DFT results

## hexagonal GeO2, free carriers (electrons)
PBEsol on HSE06 bands results
m*_DOS (all valleys, 300 K): 0.42 m0
300 K effective density of states of the band: 0.68 ×10¹⁹ per cm³
modelled thermopower at 300 K for a carrier density of 1 × 10¹⁸ cm⁻³: -340 μV K⁻¹
modeled maximum power factor at 300 K: 3.0 μW/(cm K²)
high-frequency dielectric constant ε∞: 2.80
static relative permittivity: 6.0

## orthorhombic ordered Ga0.5Al0.5N (space group Pmc2_1), mobile holes (h⁺)
PBEsol on HSE06 bands with spin–orbit coupling results
m*_DOS (all valleys, 300 K): 2.4 m0
300 K effective density of states of the band: 9.5 ×10¹⁹ per cm³
modelled thermopower at 300 K for a carrier density of 1 × 10¹⁸ cm⁻³: 590 μV K⁻¹
modeled maximum power factor at 300 K: 25 μW/(cm K²)
high-frequency dielectric constant ε∞: 4.60
static relative permittivity: 8.8